DFT results

Compound	Symmetry	Case	Method	Result
L10 AuCu	P4/mmm	-	HSE06 hybrid DFT	lowest zone-center optical phonon frequency (negative if imaginary) 128.6 cm-1
Ba2SiS4	Pnma	(010) surface, ending in half a plane of S over Ba2SiS2	r2SCAN+rVV10	filled surface-state position with respect to the VB maximum 0.22 eV; mean tensile surface stress (τ11 + τ22)/2 0.0 N/m
elpasolite F6KRb2Sc	Fm-3m	-	r2SCAN meta-GGA	elastic shear modulus 16.3 GPa; modulus of elasticity in tension 43.0 GPa; Poisson coefficient 0.32; crystal density 3.34 g/cc; bulk modulus B 39.4 GPa; universal anisotropy factor AU 3.2
orthorhombic CMo2SiY	Cmcm	-	r2SCAN meta-GGA	g(EF) 0.44 per eV per atom
AlSbO3	P21/c	-	Boltzmann equation in r2SCAN	ratio of coherence conductivity κc to total lattice thermal conductivity κL at 300 K (BTE with the r2SCAN functional) 13.08 %; anisotropy factor κ_lat(max)/κ_lat(min) at T = 300 K from the BTE with the r2SCAN meta-GGA 1.50; lowest principal lattice thermal conductivity at 300 K from the phonon Boltzmann equation with r2SCAN force constants 3.44 W m⁻¹ K⁻¹; average relative linewidth ⟨Γ/ω⟩ at 300 K from the r2SCAN phonon Boltzmann equation 2.41 %; κl,avg at T = 300 K (r²SCAN) 4.52 W m⁻¹ K⁻¹
orthorhombic AsBaMgSbSr	Cmc2_1	-	r2SCAN+rVV10	bulk elastic modulus 37 GPa
monoclinic Al4As4GaInP2	C2/m	-	PET-OMat-S (machine-learned potential)	average volume per atom 18.8 Å^3/atom
orthorhombic NiO3Y perovskite (010)	-	top layer a half layer of O, then Ni and, on the other side, top layer a half layer of O, then YO	r2SCAN meta-GGA	average isotropic surface stress (positive = tensile) 0.7 N/m
rhombohedral In3ScSe6	R3	-	r2SCAN meta-GGA	bulk elastic modulus 68 GPa
zinc-blende GeSi	F-43m	interstitial As atom (As_i), in the growth that favours it most	r2SCAN with HSE06 band edges	formation energy (EF = Eg/2) 4.14 eV
rhombohedral Mg3Se7Zn4	R3m	-	DFT (PBEsol)	elastic tensor component C13 35.79 GPa; elastic tensor component C33 101.0 GPa; elastic tensor component C44 15.99 GPa; νH 0.337; isotropic aggregate VP 4.365 km s⁻¹; polycrystalline transverse sound velocity 2.167 km s⁻¹
NaNpSe2	R-3m	-	r2SCAN+rVV10	average Bader volume per Na atom 9.6 Å^3; average Bader volume per Np atom 22.1 Å^3; average Bader volume per Se atom 37.5 Å^3